r²SCAN run on Ga3NbNi12 (No. 123) finished: bulk modulus B = 210 GPa